{"formula": "BaZnGe", "sg": "P63/mmc, #194", "xc": "r²SCAN", "⟨v_F²⟩^(1/2) [×10⁶ m/s]": 0.47, "electronic density of states N(EF) for both spin directions [per eV per atom]": 0.17, "λep": 0.19, "transport e-ph coupling strength (λtr)": 0.21, "λtr-weighted median phonon energy [meV]": 12, "median phonon energy weighted by contribution to the resistivity at 77 K [meV]": 10}